First-principles data

B₄Mo₂NbV in Amm2, gallium at the boron position (Ga_B) (site 1 of 3), substitution level 1/12; HSE; energy of substitution: 3.19 eV
Ca₃MoN₆Pu₂ in C2/m; r²SCAN; shortest Mo–N distance: 2.15 Å; shortest Pu–N distance: 2.34 Å; shortest Ca–N distance: 2.43 Å
BaCaMg in P4/nmm; r²SCAN; computed band gap Eg: 0.00 eV
Al₄NP₃ in P3m1; r2SCAN+rVV10; hole effective mass mh* harmonically averaged over directions: 0.459 m₀
C₆H₄BrNO in P2₁/c; r2SCAN+rVV10; shear modulus of elasticity: 5.4 GPa; elastic modulus: 14.2 GPa; Poisson ratio: 0.31; mass density: 2.05 g/cm^3; bulk modulus (K): 11.7 GPa; universal elastic anisotropy (AU): 5.5
Mn₂MoO₉Sr₃ in P3̄m1; r2SCAN+U; plasma frequency: 0.95 eV; rms band velocity at the Fermi level: 3.57 ×10⁵ m/s; interconnect figure of merit ρλ: 211 ×10⁻¹⁶ Ω m²; ωp,min: 0.67 eV; largest principal value of ωp: 1.07 eV; resistivity scaling figure of merit ρλ for the best axis: 171 ×10⁻¹⁶ Ω m²
InIrTi₄ in C2/m; r²SCAN; shear modulus of elasticity: 70.1 GPa; elastic modulus: 181 GPa; Poisson ratio: 0.29; mass density: 8.23 g/cm^3; bulk modulus (K): 146 GPa; universal elastic anisotropy (AU): 1.5
Ge₃IrY₄ in Pmm2; r²SCAN; 4d-projected electron count per Y site in the occupied bands: 2.1; band center ε_4d − EF of occupied Y states: -2.11 eV; 5d-projected electron count per Ir site in the occupied bands: 8.1; band center ε_5d − EF of occupied Ir states: -2.50 eV; 4s-projected electron count per Ge site in the occupied bands: 1.3; band center ε_4s − EF of occupied Ge states: -8.85 eV
Fe₃Sn₇ in Im3̄m, neutral interstitial carbon (Cᵢ), 40-atom host supercell, Sn-rich regime; HSE (remark: doubtful: it includes the strain energy of another functional's geometry); E_f: 2.14 eV
BaCu₄Ga₄ in I4/m; r²SCAN; lightness (L*): 84; colour parameter a*: -2; CIELAB b* (+ yellow, − blue): 2; colour coordinate C* (CIELAB): 3
GeO₄Rh in I4₁md; r²SCAN; Rh 4d projected DOS at the Fermi level (states/eV per Rh atom): 0.37; Ge 4s projected DOS at the Fermi level (states/eV per Ge atom): 0.001; Ge 4p projected DOS at the Fermi level (states/eV per Ge atom): 0.004; O 2p projected DOS at the Fermi level (states/eV per O atom): 0.092
C2221 Y3TaO7(010) on Cm AlGa3N4(010) [wurtzite (11-20)]; r2SCAN+rVV10 with HSE06 band edges; VBO (Y₃TaO₇ − AlGa₃N₄): -0.28 eV; CBO (Y₃TaO₇ − AlGa₃N₄): 1.05 eV